First-principles data

At the r²SCAN+U+rVV10 and HSE06 level, MoSeCl₃ [C2/c] shows an electronic permittivity of 4.59, an ionic permittivity of 1.93, a refractive index of 2.14, a birefringence of 0.342, a reflectance below the gap of 0.132 and an electronic polarisability of 16.1 Å³ per formula unit.
According to MS2, a (11-20)-oriented MgPbSSe surface [P-6m2] (9.9 Å film) has a surface electron affinity of 4.0 eV.